## AuGaIn2 (space group #160)
r2SCAN meta-GGA results
principal EFG component V_zz at the Ga site: -1.96 ×10²¹ V/m²
EFG asymmetry parameter η at the Ga site: 0.00
magnitude of e²qQ/h at the Ga site: 8.09 MHz
highest Ga NQR frequency: 4.05 MHz

## La5Sc4Ga4 (space group I4/m)
r2SCAN meta-GGA results
principal EFG component V_zz at the Sc site: 2.07 ×10²¹ V/m²
EFG asymmetry parameter η at the Sc site: 0.42
magnitude of e²qQ/h at the Sc site: 11.0 MHz
highest Sc NQR frequency: 2.32 MHz
principal EFG component V_zz at the Ga site: 3.58 ×10²¹ V/m²
EFG asymmetry parameter η at the Ga site: 0.15